DFT results

Crystal & Symmetry & System & Functional & Remark & Result \\
\hline
CaCdF₆Na₂ & No. 14 & - & r2SCAN & - & me* 0.60 m_0 \\
ordered Mg₀.₇₅Zn₀.₂₅Se & No. 215 & H interstitial defect (Hᵢ) & r²SCAN+rVV10 with HSE06 band edges & - & (+1/-1) defect level above the top of the valence band 1.88 eV; (+1/-1) defect level below the bottom of the conduction band 1.37 eV \\
MnZn₈ & No. 139 & - & r2SCAN & - & ΔEf -0.02 eV atom⁻¹ \\
Ca₄P₄Si & No. 218 & - & r2SCAN & - & energy above the ground-state hull 0.0 meV atom⁻¹; cohesive energy Ec 4.18 eV atom⁻¹; density 2.49 g/cm^3 \\
In7GaAs8 & F-43m & - & r²SCAN+rVV10 & - & average volume per atom 27.4 A^3/atom \\
scheelite-type lithium scandium tetrafluoride & - & - & r2SCAN & - & specific heat cv at 298 K 0.943 J/g·K \\
C₂InTa₃ & No. 194 & - & r2SCAN & - & ρλ along the worst axis 87.5 ×10⁻¹⁶ Ω m² \\
Ti3FeNi2 & P4/mmm & - & r2SCAN & - & Curie temperature 426 K; mean-field ordering temperature 601 K; Weiss constant θ 601 K; bandwidth of spin-wave excitations 586 meV \\
soddyite (U₂SiO₈·2H₂O) & - & - & r²SCAN shifted to the HSE06 gap & - & energy at which direct absorption first reaches 1 per micrometre 4.12 eV; calculated E_onset − Eg 0.05 eV; energy at which direct absorption first reaches 10 per micrometre 4.23 eV; direct-transition absorption coefficient α(589 nm) 0.00 per μm; limiting efficiency of a 0.5-micrometre-thick solar cell based on the direct absorption spectrum 0.0 % \\
CrRuTa₆ & No. 139 & - & r2SCAN & - & shear modulus 90.4 GPa; tensile modulus 239 GPa; negative ratio of transverse to axial strain 0.32; density 15.5 g/cm^3; inverse volume compressibility 225 GPa; universal elastic anisotropy index 0.03 \\
Bi₄SSe₂ & No. 166 & at 1.5 GPa & vdW-DF3-opt2 & - & electronic DOS in a window of about ±0.2 eV centered on the Fermi energy 0.113 states/eV per atom \\
Ca₃CuRh & No. 11 & - & PET-OMAD-S (machine-learned potential) & without LO-TO splitting & highest optical phonon frequency at Γ 244 cm⁻¹ \\